DFT results

r2SCAN+rVV10 predicts that EuIBr [Pnma] (T = 600 K) has a cubic force at classical thermal amplitudes (% of harmonic) of 28, a four-phonon scattering as a percentage of all scattering of heat-carrying phonons of 20 and a wave-like tunneling share of κ_L in percent of 32.

r²SCAN gives Bi12GeO20 [I23] (at 300 K) a cubic force at classical thermal amplitudes (% of harmonic) of 16, a four-phonon scattering as a percentage of all scattering of heat-carrying phonons of 24 and a wave-like tunneling share of κ_L in percent of 54.

r²SCAN predicts that Sr2CuF6 [Cmce] (T = 300 K) has a cubic force at classical thermal amplitudes (% of harmonic) of 22, a four-phonon scattering as a percentage of all scattering of heat-carrying phonons of 20 and a wave-like tunneling share of κ_L in percent of 17.

r²SCAN gives MgSe2O5 [Pbcn] (T = 300 K) a cubic force at classical thermal amplitudes (% of harmonic) of 15, a four-phonon scattering as a percentage of all scattering of heat-carrying phonons of 11 and a wave-like tunneling share of κ_L in percent of 13.